Calculated properties

hexagonal GaP, Si_P center, in the growth that favours it most / r2SCAN with HSE06 band edges / defect formation energy E^f for a mid-gap Fermi level: 0.34 eV
Rb4Te4V in P4_2/nmc, no. 137 / r2SCAN+rVV10 / magnitude of e²qQ/h at the V site: 6.85 MHz / highest nuclear quadrupole resonance frequency of vanadium: 1.47 MHz / Te-site Vzz: 9.85 ×10²¹ V/m² / tellurium electric field gradient (EFG) asymmetry parameter: 0.58
Fe4Ni15Sb in P4/mmm, no. 123 / r2SCAN / DOS at the Fermi level: 0.58 per eV per atom
Ge2IrLa6 in P-62m, no. 189 / r2SCAN / DOS at the Fermi level: 1.24 per eV per atom
Co2S3 in R-3c, no. 167 / r2SCAN / E_above_hull: 23 meV/atom / atomization energy per atom: 4.16 eV atom⁻¹ / mass density: 5.10 g/cm3; vs experiment: Co2S3 (phase not stated): density 4.8 g/cm³ (cubic crystals)
amorphous Hf51Ba17Al16Ta16 oxide / r2SCAN+rVV10 (remark: a learned potential made the glass) / ρ: 7.553 g/cm3 / Young's modulus E: 109.362 GPa / avg. CN of cations: 6.255 / mean nearest-neighbour bond distance: 2.214 Å / formation energy per atom: -3.484 eV atom⁻¹
NdB3O6 in C2/c, N on O's site, site 8f at 0.11 0.11 0.71, in the growth that favours it most / r2SCAN with HSE06 band edges / E_form at the VBM (q = +3): 0.95 eV / E_form at the VBM (q = +2): 0.51 eV / E_form at the VBM (q = 0): 2.56 eV / E_form at the VBM (q = -1): 5.21 eV
AlCr3Te8V in R3m, no. 160 / r2SCAN+rVV10 / calculated electronic band gap: 0.00 eV